Within r²SCAN, the (001) surface of AgRu(SO4)2 in C2/m (remark: may be polar) is found to have a surface energy of 0.70 J/m2.
The (120) surface of molybdenum pentoxide in I$\bar{4}$, No. 82 was studied in r²SCAN, where its surface energy equals 0.80 J/m2.
Within r²SCAN, the (110) surface of K$_2$AuP in Cmcm, No. 63 is found to have a surface energy of 0.36 J/m2.
Within GGA-PBEsol, the (001) surface of NaRuPb$_2$O$_6$ in P2$_1$/c, No. 14 (film thickness 16.1 Å) (remark: doubtful) is found to have a surface energy of 0.65 J/m2.
Within r²SCAN, the (211) surface of In$_4$Bi$_3$ in I$\bar{4}$3d, No. 220 is found to have a surface energy of 0.37 J/m2.
Within r²SCAN, the (10$\bar{1}$1) surface of Zn$_5$MnO$_5$(OH)$_6$F in P3m1, No. 156 (NM calculation) (remark: may be polar) is found to have a surface energy of 0.48 J/m2.
The (0001) surface of Rh$_3$InBi$_2$ in P$\bar{6}$c2, No. 188 was studied in r²SCAN+rVV10, where its surface energy equals 1.18 J/m2.
The (001) surface of Mg3GeSe4 in P4/nmm was studied in r²SCAN+rVV10, where its surface energy equals 0.39 J/m2.
Within r²SCAN, the (110) surface of NbOsBe$_2$ in Fm$\bar{3}$m, No. 225 (remark: perhaps lowered by a distortion) is found to have a surface energy of 2.36 J/m2.
Within r²SCAN+rVV10, the (121) surface of Ca$_2$NbO$_4$ in Pbam, No. 55 (remark: may be polar) is found to have a surface energy of 1.20 J/m2.
Within r²SCAN+rVV10, the (110) surface of Mg$_3$Si$_4$O$_{10}$F$_2$ in Cc, No. 9 (remark: perhaps lowered by a distortion) is found to have a surface energy of 2.06 J/m2.
Within r²SCAN, the (010) surface of Ag$_8$GaAl$_2$ in P2$_1$/m, No. 11 is found to have a surface energy of 0.89 J/m2.